First-principles data

Rb3KAu2H6 (P-3m1) was studied in r2SCAN meta-GGA, where its NN Au–H separation equals 1.71 angstrom, its NN K–H separation equals 2.68 angstrom and its NN Rb–H separation equals 2.82 angstrom.
Tl4SSe (C2/m) (-0.8% biaxial strain in the (010) plane) was studied in rVV10, where its volume equals 32.0 Å^3/atom.
Within r2SCAN meta-GGA, orthorhombic lanthanum fluoride (LaF₃) (Pmmn) is found to have an ion-clamped dielectric constant of 2.98, an ionic part of the relative permittivity of 17.9, a real part of the refractive index of 1.72, a birefringence Δn of 0.039, a normal-incidence reflectivity from ε∞ of 0.071 and an electronic part of the polarisability (αel) of 4.80 Å³ per formula unit. As measured, LaF3 (P-3c1) has a refractive index of 1.601 (single crystal, at 632.8 nm, 300 K).
Within r2SCAN meta-GGA, orthorhombic MgGaAlO₄ (Imma) is found to have a gallium 4s occupation number per atom of 0.5, a mean energy of the filled gallium 4s states measured from the valence band edge of -5.60 eV, a gallium 4p occupation number per atom of 0.8, a mean energy of the filled gallium 4p states measured from the valence band edge of -3.47 eV, an aluminum 3p occupation number per atom of 0.7 and a mean energy of the filled aluminum 3p states measured from the valence band edge of -3.50 eV.
Within r²SCAN+rVV10 with HSE06 band edges, substitutional tin on the indium site in orthorhombic strontium indium sulfide (SrIn₂S₄) (Fddd) (32h site at (0.12, 0.25, 0.49)) is found to have a number of unpaired spins in charge state +1 of 0.00, a number of unpaired spins in charge state 0 of 1 and a number of unpaired spins in charge state -1 of 0.00.
Within r²SCAN+rVV10, KSrIr3Si3 (P4/nmm) is found to have a volume of 19.6 Å^3/atom.
Within r2SCAN meta-GGA, tetragonal ZrNbAs (I4/mmm) is found to have a unit-cell parameter a of 3.906 angstrom, a c-axis lattice parameter of 14.51 angstrom, a density of 7.771 g/cm^3, a ⟨dNN⟩ of 2.764 angstrom, a distance from niobium to the closest atom in its first coordination shell of 2.762 angstrom and a longest Nb–X distance (X = first-shell neighbor) of 2.784 angstrom.
breithauptite (NiSb) (P63/mmc) was studied in PBEsol + SOC, where its plasma frequency along the a axis equals 6.4 eV and its plasma energy along the c axis equals 5.9 eV.
cubic TaMo₂Cr (F-43m) was studied in r2SCAN meta-GGA, where its reflectance at 450 nm equals 60 %, its reflectance at 550 nm equals 58 %, its reflectance at 633 nm equals 59 % and its reflectance at 650 nm equals 59 %.
Within HSE06 hybrid DFT, Bi2TeO6 (Cmce) is found to have a calculated electronic band gap of 2.84 eV.
Within r²SCAN+U, Bi2MnSbO8 (Cmmm) is found to have a bismuth 6s occupation number per atom of 1.4, a Bi 6s-band center vs. EF (occupied states) of -9.26 eV, a bismuth 6p occupation number per atom of 1.1, a Bi 6p-band center vs. EF (occupied states) of -5.44 eV, a manganese 3d occupation number per atom of 4.9 and a Mn 3d-band center vs. EF (occupied states) of -4.00 eV.
Holes in orthorhombic Hg₂BeTe₃ (Cmc2₁) was studied in HSE06 + SOC, where its peak τ-scaled power factor σS²/τ at room temperature under the constraint abs(S) ≥ 100 μV K⁻¹ equals 3.2 ×10¹⁰ W/(m K² s).
Hf3Si2 (P4/mbm) (element: Hf) was studied in r2SCAN meta-GGA, where its average Hf 4f7/2 screening shift equals 0.09 eV.
NaLi3Te2 (P-4m2) was studied in DFT-LDA (remark: without LO-TO splitting), where its maximum zone-center phonon frequency (no LO-TO splitting) equals 362 cm^-1.
Within r2SCAN meta-GGA, the tetragonal Co₄Ni (120) surface (I4/m) is found to have a work function φ of 4.45 eV.
Substitutional carbon on the oxygen site in hexagonal delafossite copper scandium oxide was studied in r²SCAN with HSE06 band edges (remark: further charges may be stable), where its number of unpaired spins in charge state 0 equals 2, its number of unpaired spins in charge state -1 equals 1 and its number of unpaired spins in charge state -2 equals 0.00.